Calculations on a complex of an Y dopant on a Zr site and a F interstitial defect in monoclinic ZrO₂ (space group P2₁/c) with PBE0 (remark: Y_Zr–F_i(0) can rearrange into a lower defect; the host may rearrange around Y_Zr–F_i(0); Y_Zr–F_i can rearrange into a lower defect) yield a transition level (2−/0) above Ev of 2.23 eV.

Calculations on interstitial Pt in α-quartz SiO2 (space group P3221) with DD-RSH-CAM (remark: further charges may be stable) yield a transition level (2−/0) above Ev of 8.58 eV and a transition level (2−/0) below Ec of 2.36 eV.